CaZr2Ir2 (I4/mmm); DFT-r2SCAN; density ρ 9.00 g cm⁻³; energy above the lowest-energy combination of other phases 1 meV/atom; energy of cohesion 6.31 eV per atom; density of states at the Fermi level 0.70 per eV per atom